Simulation summary

Within AM05, Cu2PbSeS2 (space group Cc) is found to have a density of states within about 0.4 eV of the Fermi energy of 0.570 states/eV per atom. Ga substituting for Pt in HfRhPtZn (space group I-4m2) (1 in 8) was studied in PBEsol, where its density of states within about 0.4 eV of the Fermi energy equals 0.362 states/eV per atom. Within HSE06, ZrIn2 (space group I41/amd) is found to have a density of states within about 0.4 eV of the Fermi energy of 0.316 states/eV per atom. CaMgIn (space group I4/mmm) was studied in r²SCAN+rVV10, where its density of states within about 0.4 eV of the Fermi energy equals 0.613 states/eV per atom. Within HSE06, Rh3Pt3Au2Zn4 (space group I4/mmm) (-1.6% uniaxial strain along [001]) is found to have a density of states within about 0.4 eV of the Fermi energy of 0.448 states/eV per atom, a strain energy of 0.827 meV/atom and a uniaxial normal stress (compression negative) of -0.764 GPa. PtTi (space group C2/m) was studied in PBEsol, where its density of states within about 0.4 eV of the Fermi energy equals 1.032 states/eV per atom and its energy per atom referenced to the P213 structure equals -65.04 meV/atom. A neutral Ge vacancy in SrRh2SiGe (space group I4mm) (25-atom cell) was studied in r2SCAN, where its density of states within about 0.4 eV of the Fermi energy equals 0.368 states/eV per atom. Within PBEsol, the neutral Zn_i defect in Cr4ZnGaS8 (space group I-4m2) (28-atom cell) is found to have a density of states within about 0.4 eV of the Fermi energy of 0.285 states/eV per atom, a spin polarisation near the Fermi level of -33.64 %, a net spin magnetic moment per cell of 23.01 μB and a maximum spin magnetic moment on a single atom of 2.782 μB. Within PBEsol, the neutral Vac_Mo defect (next to 3 Co, 10 Mo and 1 Ti) in TiMo6Co (space group C2/m) (24-atom cell) (remark: doubtful: the average over energy may be far from the value at the Fermi level itself, and can even change the other way) is found to have a density of states within about 0.4 eV of the Fermi energy of 0.945 states/eV per atom. The Bi_Ti defect in Ti2NAs (space group P6_3/mmc) (1 in 16) was studied in r2SCAN, where its density of states within about 0.4 eV of the Fermi energy equals 0.407 states/eV per atom. Within r2SCAN, MgLaCd (space group Cmcm) is found to have a density of states within about 0.4 eV of the Fermi energy of 0.659 states/eV per atom. Within PBEsol, Ba7Y3C2 (space group Cmmm) (on the lattice of Ba7Y3O2) is found to have a density of states within about 0.4 eV of the Fermi energy of 1.731 states/eV per atom. Within PBEsol, BaFePtP2 (space group F222) (-4.5% uniaxial strain along [110]) is found to have a density of states within about 0.4 eV of the Fermi energy of 0.646 states/eV per atom, a maximum spin magnetic moment on a single atom of 0.000 μB, a strain energy of 6.320 meV/atom and a uniaxial normal stress (compression negative) of -4.675 GPa. Within r2SCAN, Ge5Si5C4 (space group R3m) (at 2 GPa) is found to have a density of states within about 0.4 eV of the Fermi energy of 0.152 states/eV per atom. The Si_Se defect (site 1 of 2) in 4Hb-tantalum(IV) selenide (1 in 24) was studied in LDA, where its density of states within about 0.4 eV of the Fermi energy equals 0.552 states/eV per atom. Within PBEsol, the neutral Vac_Yb defect (12-fold site) in YbSi3 (space group I4/mmm) (64-atom cell) (remark: doubtful) is found to have a density of states within about 0.4 eV of the Fermi energy of 0.778 states/eV per atom.